TiV2Mn (space group Fm-3m) by PBEsol → unit-cell volume (Z = 4) 203.5 Å³, volume per atom 12.72 Å³
rhombohedral Rb4ZnBi2 (space group R-3m) by r2SCAN+rVV10 → unit-cell volume (hexagonal axes, Z = 3) 1017 Å³
Sc3GaN2 (space group P63/mmc) by r2SCAN → unit-cell volume 171.0 Å³, number of formula units Z 2, volume per atom 14.25 Å³
monoclinic Bi4CdSe7 (space group P21/m) by r2SCAN+rVV10 → unit-cell volume 671.8 Å³, number of atoms in the cell 24
Mo2C (space group Pnnm) by PET-MAD-S 1.6 (machine-learned potential) → unit-cell volume (Z = 2) 74.50 Å³
tetragonal V4Al (space group I4/mmm) by r2SCAN → unit-cell volume (Z = 2) 140.8 Å³
orthorhombic Hg3TeSe2 (space group Cmc21) by BLYP → unit-cell volume 857.1 Å³, number of formula units Z 4
trigonal TlMgInCl6 (space group P312) by PET-OMat-S (machine-learned potential) → unit-cell volume 274.0 Å³, number of formula units Z 1, volume per atom 30.45 Å³
monoclinic Cd2Ti3O8 (space group C2/m) by HSE06 → unit-cell volume (26 atoms) 311.7 Å³
Fe23O25 (space group P-1) by r2SCAN+U → unit-cell volume (Z = 1) 496.3 Å³
SrTiO3 (space group P4mm) by rigid-ion Morse (force field) (remark: doubtful) → unit-cell volume 60.36 Å³, number of formula units Z 1
hexagonal Ta3RuC2 (space group P63/mmc) by AM05 → unit-cell volume 152.1 Å³, number of formula units Z 2
TiAl3-type Pd3In by PET-OMat-S (machine-learned potential) → unit-cell volume (8 atoms) 131.6 Å³
rhombohedral In4AlN2As3 (space group R3m) by LDA → unit-cell volume (hexagonal axes, Z = 3) 632.2 Å³
monoclinic Ag8PdGa7O16 (space group C2/m) by r2SCAN → unit-cell volume (64 atoms) 777.6 Å³
monoclinic CoPd2ZrO6 (space group Cm) by r2SCAN+U → unit-cell volume (Z = 2) 229.8 Å³
Tl2CN2 (space group P-1) by r2SCAN+rVV10 → unit-cell volume 295.7 Å³, number of atoms in the cell 15, volume per atom 19.71 Å³
CsCuHfSe3 (space group Cmcm) by r2SCAN+rVV10 → unit-cell volume (Z = 4) 624.7 Å³, volume per atom 26.03 Å³
In2GaBP3Sb (space group Amm2) by TM (remark: doubtful: the cell isn't fully relaxed) → unit-cell volume (16 atoms) 350.5 Å³
Hf2ZrN4 (space group Cmcm) by r2SCAN+rVV10 → unit-cell volume 333.2 Å³, number of atoms in the cell 28
Ir4Al (space group I4/m) by SevenNet-l3i5 (machine-learned potential) → unit-cell volume 144.2 Å³, number of formula units Z 2
calcite-type InBO3 by SevenNet-0 (machine-learned potential) → unit-cell volume (hexagonal axes) 326.7 Å³, number of atoms in the cell 30
La6As3P (space group Cm) by r2SCAN+SOC → unit-cell volume (20 atoms) 672.9 Å³
monoclinic CoS2Cl2 (space group C2/m) by MACE-MPA-0 (machine-learned potential) → unit-cell volume 436.8 Å³, number of atoms in the cell 20
tetragonal Mg3Hf2Ru (space group P4/mmm) by PBEsol → unit-cell volume (Z = 1) 120.1 Å³
tetragonal Ca2AuScO4 (space group P4/mmm) by RPBE → unit-cell volume (Z = 1) 117.8 Å³, volume per atom 14.73 Å³
orthorhombic Cd3HgSTe3 (space group Imm2) by LDA → unit-cell volume (32 atoms) 971.8 Å³, volume per atom 30.37 Å³
trigonal K3UNb2O9 (space group P-3m1) by r2SCAN+U → unit-cell volume (Z = 1) 206.7 Å³
trigonal C13Si3 (space group P3m1) by MACE-MPA-0 (machine-learned potential) → unit-cell volume 119.1 Å³, number of atoms in the cell 16
trigonal MnFePtNi (space group P3m1) by PBEsol (remark: doubtful) → unit-cell volume (Z = 1) 47.31 Å³
orthorhombic MgGa2Te4 (space group Aem2) by revTPSS → unit-cell volume 900.8 Å³, number of atoms in the cell 28
CaIrIn4 (space group Pmma) by LDA → unit-cell volume (Z = 2) 263.8 Å³